ZrTe(10-11) covered by RuO2(100)
functional: r²SCAN+rVV10
separation work: 4.11 J/m²
smallest cross-interface atomic separation: 1.94 Å
contact potential Vc: 1.86 eV

PbGe(BO3)2 in R-3
functional: DFT-r2SCAN
E_above_hull: 26 meV per atom
cohesive energy per atom: 5.73 eV/atom
theoretical density: 5.98 g/cm³
spin-orbit-corrected formation energy per atom: -2.077 eV/atom

Al2GaSr6 in Immm, #71
functional: DFT-r2SCAN
plasma frequency ωp: 1.76 eV
vF,rms: 2.47 ×10⁵ m/s
figure of merit ρ0λ: 45.5 ×10⁻¹⁶ Ω m²
minimum plasma frequency: 1.05 eV
largest principal value of ωp: 2.18 eV
resistivity × MFP along the best axis: 35.2 ×10⁻¹⁶ Ω m²

ScMnPd6 in P4/mmm
functional: DFT-r2SCAN
orbital-resolved DOS at EF for Sc 3d (eV⁻¹ per Sc atom): 0.56
orbital-resolved DOS at EF for Mn 3d (eV⁻¹ per Mn atom): 0.28
orbital-resolved DOS at EF for Pd 4d (eV⁻¹ per Pd atom): 0.73

GaAu3Ca4 in Pmm2, #25
functional: DFT-r2SCAN
theoretical band-gap energy: 0.00 eV

AlGeSe4 in I-42m
functional: r²SCAN+rVV10
net spin moment: 0.00 μB per atom

Cs3Ca2NpSe6 in C2/m
functional: r²SCAN+rVV10
barycentre of the filled part of the Se 4p band referenced to the valence band edge Ev: -1.34 eV

β-Ga2O3 in C2/m, C on O's site next to Zr on Ga's site
functional: DFT-HSE06
metastable (2+/3+) CTL above the VBM: 1.91 eV
metastable (2+/3+) CTL below the CBM: 2.28 eV
metastable (+/2+) CTL above the VBM: 1.94 eV
metastable (+/2+) CTL below the CBM: 2.25 eV
metastable (0/+) CTL above the VBM: 3.46 eV
metastable donor ionization energy (0/+): 0.72 eV

AuPdSrGe2 in I-4m2, #119
functional: DFT-r2SCAN
spectral extent of optical hyperbolicity: 0.00 eV
average interband ε₂ between 800 and 2500 nm: 17

Cu3Y2Ca in P4/mmm, #123
functional: DFT-r2SCAN
spectral extent of optical hyperbolicity: 0.00 eV
average interband ε₂ between 800 and 2500 nm: 26

La2Pt6Sb in C2/m
functional: DFT-r2SCAN
plasma frequency ωp: 3.15 eV
vF,rms: 4.47 ×10⁵ m/s
figure of merit ρ0λ: 23.7 ×10⁻¹⁶ Ω m²
minimum plasma frequency: 2.86 eV
largest principal value of ωp: 3.66 eV
resistivity × MFP along the best axis: 18.1 ×10⁻¹⁶ Ω m²

Y2OSeF2 in R-3m
functional: DFT-r2SCAN
theoretical density: 5.515 g/cm³
average nearest-neighbor distance: 2.379 Å
unit-cell parameter a: 3.905 Å
lattice constant c: 42.51 Å
average distance from the Y site to its first coordination shell: 2.343 Å